DFT results

Task: estimate the rev-vdW-DF2 result for Sb4Al3PAs6 (space group R3m).
Answer: cell volume V (hexagonal axes) 1240 Å³ and number of formula units Z 3

Task: estimate the r2SCAN+rVV10 result for tetragonal PrAuBi2 (space group P4/nmm).
Answer: cell volume V (Z = 2) 216.5 Å³ and volume per atom 27.06 Å³

Task: estimate the DFT-PBEsol result for tetragonal Ir2Co (space group I4/mmm).
Answer: cell volume V 77.15 Å³ and number of atoms in the cell 6

Q: What does r2SCAN+rVV10 give for triclinic PtC (space group P-1)?
A: The cell volume V is 958.4 Å³, the number of formula units Z is 40 and the volume per atom is 11.98 Å³.

Task: estimate the PBEsol+D3(BJ) result for β-HgS (space group F-43m).
Answer: cell volume V 201.7 Å³ and number of formula units Z 4

Q: What does SevenNet-0 (machine-learned potential) give for tetragonal LiSbTe2 (space group P-42_1m) (remark: doubtful: it relaxed to a cell whose proportions differ from the given one's by over 8%)?
A: The cell volume V (8 atoms) is 250.6 Å³.

Task: estimate the PET-OMAD-S (machine-learned potential) result for hexagonal La2O3 (space group P-3m1) (remark: doubtful: it relaxed to a cell whose proportions differ from the given one's by over 8%).
Answer: cell volume V (5 atoms) 79.18 Å³

Task: estimate the DFT-r2SCAN result for triclinic BaCaP6 (space group P1).
Answer: cell volume V 183.8 Å³, number of formula units Z 1 and volume per atom 22.98 Å³

Task: estimate the r2SCAN+rVV10 result for tetragonal Pb3S2Te (space group I4/mmm).
Answer: cell volume V (12 atoms) 349.0 Å³

Task: estimate the DFT-r2SCAN result for tetragonal GaAl4 (space group I4/m).
Answer: cell volume V 161.2 Å³, number of formula units Z 2 and volume per atom 16.12 Å³

Q: What does DFT-HSE06 give for L12 NbZn3 (space group Pm-3m)?
A: The cell volume V (4 atoms) is 60.52 Å³.

Task: estimate the DFT-r2SCAN result for Zr6RhSn (space group Pm-3).
Answer: cell volume V 168.5 Å³ and number of formula units Z 1

Q: What does optPBE-vdW give for monoclinic Mg2CdSe3 (space group Cc)?
A: The cell volume V (24 atoms) is 670.2 Å³ and the volume per atom is 27.93 Å³.

Task: estimate the DFT-r2SCAN result for BaZnGa6 (space group P4/mmm).
Answer: cell volume V 164.6 Å³ and number of atoms in the cell 8

Task: estimate the SevenNet-l3i5 (machine-learned potential) result for orthorhombic Ti2Ni2SiGe (space group Pmn2_1).
Answer: cell volume V 163.6 Å³ and number of formula units Z 2

Q: What does DFT-r2SCAN give for orthorhombic Lu3MnC4 (space group Immm)?
A: The cell volume V is 204.3 Å³, the number of atoms in the cell is 16 and the volume per atom is 12.77 Å³.

Task: estimate the DFT-r2SCAN result for Au2RuO3 (space group Pm).
Answer: cell volume V 1120 Å³ and number of atoms in the cell 78

Task: estimate the DFT-r2SCAN result for tetragonal ZrO2 (space group P4_2/nmc) (remark: doubtful: two programs disagree under PBEsol).
Answer: cell volume V 67.81 Å³ and number of formula units Z 2

Task: estimate the DFT-r2SCAN result for AgBiSTe (space group R3m).
Answer: cell volume V (hexagonal axes, Z = 3) 309.0 Å³

Q: What does rigid-ion Morse (force field) give for cubic MgTiO3 (space group Pm-3m)?
A: The cell volume V is 55.34 Å³, the number of formula units Z is 1 and the volume per atom is 11.07 Å³.

Task: estimate the DFT-r2SCAN result for orthorhombic W2NiB2 (space group Immm).
Answer: cell volume V 102.2 Å³ and number of formula units Z 2

Q: What does r2SCAN+rVV10 give for orthorhombic CaMgBi (space group Pnma)?
A: The cell volume V (Z = 4) is 342.0 Å³ and the volume per atom is 28.50 Å³.

Q: What does DFT-r2SCAN give for rhombohedral LiAg2PCl6 (space group R3)?
A: The cell volume V (hexagonal axes) is 980.5 Å³, the number of formula units Z is 3 and the volume per atom is 32.68 Å³.

Q: What does HSE06+D3(BJ) give for rhombohedral YFClI (space group R3m)?
A: The cell volume V (hexagonal axes, Z = 3) is 283.3 Å³ and the volume per atom is 23.61 Å³.

Task: estimate the DFT-HSE06 result for cubic Ti6Ga2C (space group Fm-3m) (remark: doubtful).
Answer: cell volume V (Z = 4) 542.4 Å³

Task: estimate the DFT-r2SCAN result for parascandolaite (KMgF3).
Answer: cell volume V (5 atoms) 63.10 Å³ and volume per atom 12.62 Å³

Task: estimate the PBE+D3(BJ) result for rhombohedral ZnCl2 (space group R-3m).
Answer: cell volume V (hexagonal axes, 9 atoms) 191.3 Å³ and volume per atom 21.25 Å³

Q: What does DFT-PBE give for NaCl-type HfC?
A: The cell volume V is 101.1 Å³ and the number of atoms in the cell is 8.

Task: estimate the MACE-MPA-0 (machine-learned potential) result for tetragonal Cr3Ga2 (space group P4/mbm) (remark: not the ground state).
Answer: cell volume V (10 atoms) 140.1 Å³

Task: estimate the DFT-PBE result for Mg2Zn2SnSiO8 (space group Imm2).
Answer: cell volume V 305.5 Å³, number of formula units Z 2 and volume per atom 10.91 Å³

Task: estimate the DFT-r2SCAN result for hexagonal La5CoPb3 (space group P6_3/mcm).
Answer: cell volume V 579.4 Å³, number of formula units Z 2 and volume per atom 32.19 Å³

Q: What does MACE-MPA-0 (machine-learned potential) give for rhombohedral MgPbF6 (space group R-3)?
A: The cell volume V (hexagonal axes, 24 atoms) is 298.0 Å³.